First-principles data

At the PET-OMAD-S+D3(BJ) (machine-learned potential) level, NaSe [C2/m] shows a unit cell volume (8 atoms) of 177.0 Å³.
At the GGA-PBEsol level, Al3PAs2 [No. 119] shows a unit cell volume (12 atoms) of 264.5 Å³.